HSE06+D3 gives TiPt2S6 in R-3, No. 148 (6 GPa) a ΔV/V of -13.18 %.
HSE06+D3 predicts that BI3 in P63/m (at 2 GPa) has a ΔV/V of -22.50 %.